At the r²SCAN+rVV10 level, Tl2BeBr4 (P21/m) shows a formation energy of -1.06 eV/atom.
According to r²SCAN with HSE06 band edges, Gd on Si's site in diamond cubic Si (Fd-3m) (in the growth that favours it most) has a formation energy with Fermi level at valence band top (charge 0) of 4.02 eV and a formation energy with Fermi level at valence band top (charge -1) of 4.83 eV.
At the r²SCAN+rVV10 level, ZnNa2Po2 (Ibam) shows a mean Bader charge (Na) of 0.84 e, a mean Bader charge (Zn) of 0.38 e and a mean Bader charge (Po) of -1.03 e.
At the r²SCAN level, WBiSbO6 (C2) shows an electron Frohlich coupling of 3.31, an electron polaron binding of 192 meV, a hole Frohlich coupling of 3.68 and a hole polaron binding of 214 meV.
According to r²SCAN with HSE06 band edges, Sn_{As} in IrAs3 (Im-3) (in the growth that favours it most) has a formation energy with Fermi level in mid gap of -0.07 eV.
At the r²SCAN+U level, AmMoP2O8 (C2/m) (remark: One compound that might be among its lowest competing phases, AmMo5O8 (structure by analogy, space group P2_1/c, with 56 atoms in its primitive cell), went uncalculated, so the energy above the hull may be too low) shows an energy above hull of 30 meV/atom.
According to r²SCAN, Nb3MgBi6O18 (P1) has an effective density of valence states at 300 K of 3.1e+20 per cm³, a distance to the next valence band of its spin of 0.03 eV and a distance to the valence top of the other spin of 0.00 eV.
At the r²SCAN level, NiMgBN (P4/nmm) shows a shear modulus of 90.1 GPa, a Young's modulus of 230 GPa, a Poisson ratio of 0.27, a density of 4.51 g/cm³, a hydrostatic bulk modulus of 168 GPa and a universal anisotropy index of 0.32.
According to r²SCAN+rVV10, melt-quenched amorphous SiB0.707N0.732 (2.800 g/cc) (remark: a learned potential made the glass) has a Cahill-Pohl minimum thermal conductivity at 300 K of 1.5 W/(m K), a Cahill-Pohl minimum thermal conductivity at high temperature of 2.3 W/(m K), a longitudinal speed of sound of 9.60 km/s and a transverse speed of sound of 5.41 km/s.
At the r²SCAN level, CuCaO2 (Cmcm) (at 600 K) shows a lattice thermal conductivity (a) of 2.5 W/(m K), a lattice thermal conductivity (b) of 3.5 W/(m K) and a lattice thermal conductivity (c) of 5.2 W/(m K).
According to r²SCAN, GaLaO2S (P4mm) has a bulk modulus of 104 GPa.
At the r²SCAN level, HfCo4In (F-43m) shows a plasma frequency of 3.26 eV, a rms Fermi velocity of 1.96 ×10⁵ m/s, a resistivity times mean free path of 9.75 ×10⁻¹⁶ Ω m² and a spin polarisation of current of -2 %.
At the PBEsol level, CoIr2Mn (P4/mmm) shows a formation energy of -0.13 eV/atom.
At the r²SCAN+rVV10 with HSE06 band edges level, V_{Sr} in Sr4SbAsO (I4mm) (site 4b at 0 0.5 0.16, in the growth that favours it most) (remark: further charges may be stable) shows a formation energy with Fermi level at valence band top (charge -1) of 2.32 eV and a formation energy with Fermi level at valence band top (charge -2) of 2.71 eV.
According to HSE06 with spin–orbit coupling, electrons in ZrGe2F8 (C2/m) has a highest power factor over relaxation time (300 K) of 15 ×10¹⁰ W/(m K² s), a highest power factor over relaxation time (600 K) of 19 ×10¹⁰ W/(m K² s) and a highest power factor over relaxation time (900 K) of 18 ×10¹⁰ W/(m K² s).
According to HSE06, CuNiO2 (C2/m) has a sizes of the largest moments within atomic spheres (Ni) of 1.68 μB and a sizes of the largest moments within atomic spheres (Cu) of 0.69 μB.
At the r²SCAN+U shifted to the HSE06 gap level, MnZnF6 (P-31c) shows a refractive index at long wavelengths of 1.70, an electronic permittivity of 2.88, a refractive index at 589 nm of 1.73, a birefringence at long wavelengths of 0.021, a birefringence at 589 nm of 0.024 and a Abbe number of 27.
At the r²SCAN+rVV10 level, antiperovskite SnBa3O shows a shear modulus of 29.1 GPa and a Young's modulus of 71 GPa.
At the HSE06 level, N_{S} in LuNaS2 (R-3m) shows a transition level above valence band (0/-1) of 0.75 eV and a transition level below conduction band (0/-1) of 2.53 eV.
At the r²SCAN level, K2NiF4-type SnSr2O4 (I4/mmm) shows an electron mass (in the ab plane) of 0.36 m_e and an electron mass (along c) of 0.42 m_e.
According to r²SCAN, Bi2Ni4Ti3Sb2 (I-42m) (at 600 K) has a lattice thermal conductivity (a) of 4.0 W/(m K), a lattice thermal conductivity (b) of 4.0 W/(m K) and a lattice thermal conductivity (c) of 3.7 W/(m K).
At the r²SCAN level, Al2Mg5Ba(103) (Immm) shows a surface energy of 0.74 J/m2.
At the HSE06 level, Ga2Al3Sb2As3 (Cm) shows a calculated band gap of 1.50 eV.
According to r²SCAN+U, Sn3MnCsO8 (P1) has an electron effective mass of 0.39 m_e.